DFT results

## Nb<sub>3</sub>Ir<sub>3</sub>Ge<sub>2</sub>Si (P-62m, hexagonal)
DFT-PBEsol results
volume of the unit cell (Z = 1): 136.0 Å³
volume per atom: 15.11 Å³

## CuPaO<sub>3</sub> (C2/m, monoclinic)
DFT-r2SCAN results
volume of the unit cell (Z = 8): 692.4 Å³

## soda ash (P6<sub>3</sub>/mmc, hexagonal)
r2SCAN+rVV10 results
volume of the unit cell (Z = 2): 141.7 Å³
volume per atom: 11.81 Å³

## YBr2Cl (P1)
HSE06+D3(BJ) results
volume of the unit cell: 255.4 Å³
number of atoms in the cell: 8

## silver orthosilicate (P4<sub>2</sub>/n, tetragonal)
DFT-r2SCAN results
volume of the unit cell: 261.5 Å³
number of atoms in the cell: 18

## Sr15Cu8MgIr8O48 (P1)
DFT-PBEsol results
volume of the unit cell (Z = 1): 968.8 Å³
volume per atom: 12.11 Å³

## W3SiGe5 (C2)
DFT-HSE06 results
volume of the unit cell (18 atoms): 263.8 Å³
volume per atom: 14.66 Å³

## Mg2NCl (R-3m)
DFT-HSE06 results
volume of the unit cell (hexagonal axes): 167.2 Å³
number of formula units Z: 3
volume per atom: 13.93 Å³

## IrPt (R-3m, rhombohedral)
DFT-HSE06 results
volume of the unit cell (hexagonal axes, 12 atoms): 174.9 Å³

## Na4SrCS (P-6m2)
MACE-MPA-0 (machine-learned potential) results
remark: doubtful: it relaxed to a cell whose proportions differ from the given one's by over 8%
volume of the unit cell (Z = 1): 172.2 Å³
volume per atom: 24.60 Å³

## Lu<sub>2</sub>CuAl<sub>3</sub> (Cm, monoclinic)
r2SCAN+SOC results
volume of the unit cell: 227.6 Å³
number of formula units Z: 2
volume per atom: 18.96 Å³

## LaTeSe₂O (P4/nmm)
DFT-PBEsol results
volume of the unit cell: 231.2 Å³
number of formula units Z: 2
volume per atom: 23.12 Å³

## tetragonal barium plumbate (I4/mcm, tetragonal)
r2SCAN+rVV10 results
volume of the unit cell: 313.0 Å³
number of formula units Z: 4

## Ag<sub>2</sub>InGaS<sub>4</sub> (I-4, tetragonal)
DFT-HSE06 results
volume of the unit cell (16 atoms): 372.3 Å³

## GdYN<sub>2</sub> (P-6m2, hexagonal)
DFT-PBEsol results
volume of the unit cell: 68.46 Å³
number of formula units Z: 1

## BaRaCaTeO<sub>6</sub> (F-43m, cubic)
DFT-PBEsol results
volume of the unit cell (Z = 4): 598.5 Å³

## ZrTiNi2Sn2 (R3m)
DFT-r2SCAN results
volume of the unit cell (hexagonal axes): 326.3 Å³
number of atoms in the cell: 18

## Zr<sub>3</sub>Au<sub>5</sub> (P4/mmm, tetragonal)
DFT-r2SCAN results
volume of the unit cell: 152.6 Å³
number of atoms in the cell: 8

## Na3HfF8 (Cmcm)
SevenNet-l3i5+D3(BJ) (machine-learned potential) results
volume of the unit cell: 732.6 Å³
number of atoms in the cell: 48

## NaBO2 (P21/c)
DFT-r2SCAN results
volume of the unit cell (16 atoms): 176.3 Å³

## BaSrNiVO<sub>6</sub> (F-43m, cubic)
TM results
volume of the unit cell: 467.5 Å³
number of atoms in the cell: 40

## CsLi2AsBr6 (R-3)
DFT-PBEsol results
volume of the unit cell (hexagonal axes): 990.5 Å³
number of formula units Z: 3
volume per atom: 33.02 Å³

## FeCoNi<sub>2</sub> (Pmm2, orthorhombic)
DFT-PBE results
volume of the unit cell (4 atoms): 44.42 Å³

## NH4AlF4 (P42/mbc)
r2SCAN+rVV10 results
volume of the unit cell (40 atoms): 317.2 Å³

## Ca<sub>2</sub>Pb<sub>4</sub>Se<sub>3</sub>S<sub>3</sub> (Pmmm, orthorhombic)
PET-OMat-S (machine-learned potential) results
volume of the unit cell (12 atoms): 330.8 Å³

## ordered HgSe<sub>0.25</sub>S<sub>0.75</sub> (Pm, monoclinic)
r2SCAN+D4 results
volume of the unit cell: 205.5 Å³
number of atoms in the cell: 8

## Sc2Pd3PtZn3 (Cm)
DFT-r2SCAN results
volume of the unit cell: 280.5 Å³
number of formula units Z: 2

## barium zincate (R-3m, rhombohedral)
vdW-DF3-opt1 results
volume of the unit cell (hexagonal axes, 12 atoms): 260.4 Å³

## CuAl5Te8 (P-42m)
HSE06+D3 results
volume of the unit cell: 401.1 Å³
number of atoms in the cell: 14
volume per atom: 28.65 Å³

## InScO<sub>3</sub> (R32, rhombohedral)
MACE-MPA-0+D3(BJ) (machine-learned potential) results
volume of the unit cell (hexagonal axes): 372.4 Å³
number of atoms in the cell: 30

## RuPdNi<sub>2</sub>Ge<sub>4</sub> (Pm, monoclinic)
DFT (LDA) results
volume of the unit cell: 111.0 Å³
number of atoms in the cell: 8

## Nb5Mo (P4/mmm)
r2SCAN+SOC results
volume of the unit cell (6 atoms): 105.3 Å³
volume per atom: 17.55 Å³